## WVS2Se2 (P-6m2)
r2SCAN results
magnetic moment: 0.98 μB/formula unit

## orthorhombic HgNaAs (Pnma)
r2SCAN results
magnetic moment per formula unit: 0.00 μB